Simulation summary

Au(111) on C(110) (diamond structure)
functional: r2SCAN+rVV10
spacing: 1.96 Å

wurtzite-type GaN(11$\bar{2}$0) covered by Al(001)
functional: r2SCAN+rVV10
spacing: 1.96 Å

rock salt-type KBr(001) covered by Ir(111)
functional: r2SCAN+rVV10
spacing: 2.82 Å

Ag(111) on HfC(110) (rock salt structure)
functional: r2SCAN+rVV10
spacing: 2.29 Å

thortveitite-type Sc$_2$Si$_2$O$_7$(110) covered by TiN(001)
functional: r2SCAN+rVV10
spacing: 2.02 Å

thortveitite-type Sc$_2$Si$_2$O$_7$(111) covered by CuAu(101)
functional: r2SCAN+rVV10
spacing: 2.10 Å

CuAu(101) on SrMoO4(112) (scheelite structure)
functional: r2SCAN+rVV10
spacing: 1.71 Å

Si-ended X1 oxyorthosilicate-type La$_2$SiO$_5$(010) covered by Mo(110)
functional: r2SCAN+rVV10
spacing: 1.91 Å

SiC(110) (zinc blende type) covered by V(110)
functional: r2SCAN+rVV10
spacing: 1.77 Å

rock salt-type NaCl(110) covered by In(101)
functional: r2SCAN+rVV10
spacing: 3.17 Å

TaN(10$\bar{1}$0) (tungsten carbide type) covered by Pd(111)
functional: r2SCAN+rVV10
spacing: 1.98 Å

wolframite-type MgWO$_4$($\bar{1}$11) covered by Mo(110)
functional: r2SCAN+rVV10
spacing: 1.68 Å